First-principles data

Q: What does DFT-LDA give for Sb (Fm-3m)?
A: The volume of the unit cell is 103.2 Å³ and the number of atoms in the cell is 4.